First-principles data

BaMgCu2Si2 [P-3m1] / r2SCAN / states at the Fermi level 0.48 per eV per atom
monoclinic NpPuN3 [C2/m, No. 12] / r2SCAN / states at the Fermi level 0.43 per eV per atom
tetragonal VCuSb [I4/mmm, No. 139] / r2SCAN / states at the Fermi level 0.50 per eV per atom
Sc2Fe12P7 [Pm] / r2SCAN / states at the Fermi level 0.47 per eV per atom
orthorhombic YScSn2 [Pmc21, No. 26] / r2SCAN / states at the Fermi level 0.47 per eV per atom
tetragonal SrRuIrSn2 [P4/nmm, No. 129] / r2SCAN / states at the Fermi level 0.63 per eV per atom
tetragonal MgNbAu2 [P4/mmm, No. 123] / r2SCAN / states at the Fermi level 0.66 per eV per atom
tetragonal Cu2NiGeTe4 [I-42m, No. 121] / r²SCAN+rVV10 / states at the Fermi level 0.57 per eV per atom
monoclinic Pb2AuNpO8 [C2/m, No. 12] / r2SCAN / states at the Fermi level 0.16 per eV per atom
orthorhombic Rh6Al5Si [Immm, No. 71] / r2SCAN / states at the Fermi level 0.33 per eV per atom
Hf5In2 [C2/m] / r2SCAN / states at the Fermi level 0.83 per eV per atom
rhombohedral Zr2RuAl3 [R-3m, No. 166] / r2SCAN / states at the Fermi level 0.84 per eV per atom
Mg8Ir2In [Cm] / r2SCAN / states at the Fermi level 0.36 per eV per atom
hexagonal Y3Mg2Pt3 [P63/mcm, No. 193] / r2SCAN / states at the Fermi level 0.67 per eV per atom
orthorhombic CaCuIn3 [Pnma, No. 62] / r2SCAN / states at the Fermi level 0.31 per eV per atom
B2 MgTl / r2SCAN / states at the Fermi level 0.34 per eV per atom
Fe14CoZn [Cmmm] / r2SCAN / states at the Fermi level 0.54 per eV per atom
tetragonal CaPd4Bi2 [P42/mnm, No. 136] / r2SCAN / states at the Fermi level 0.39 per eV per atom
hexagonal RhZn15 [P-6m2, No. 187] / r2SCAN / states at the Fermi level 0.20 per eV per atom
tetragonal Sc2TiAl [P4/mmm, No. 123] / r2SCAN / states at the Fermi level 0.61 per eV per atom
monoclinic La3Ru2Al3 [C2/m, No. 12] / r2SCAN / states at the Fermi level 0.50 per eV per atom
monoclinic Ca2PtCu [P21/m, No. 11] / r2SCAN / states at the Fermi level 0.33 per eV per atom
hexagonal Sc3Ni2Zn3 [P-62m, No. 189] / r2SCAN / states at the Fermi level 0.64 per eV per atom
Mg4NiIrIn2 [P-6m2] / r2SCAN / states at the Fermi level 0.53 per eV per atom